Sc4Ga2O9 (Cmc2_1, no. 36), wavelength: 213, thickness: 1200, diameter: 40, bias: 3, gap: HSE06, bands: semilocal | AMSET (on r2SCAN's bands) | electron drift mobility in the photodiode: 91.9 cm² V⁻¹ s⁻¹ | photodiode hole mobility μh: 7.5 cm² V⁻¹ s⁻¹
As2SO8 (Cc, no. 9), wavelength: 266, thickness: 1200, diameter: 40, bias: 3, gap: HSE06, bands: semilocal | AMSET (on r2SCAN's bands) | electron drift mobility in the photodiode: 26.4 cm² V⁻¹ s⁻¹ | photodiode hole mobility μh: 4.0 cm² V⁻¹ s⁻¹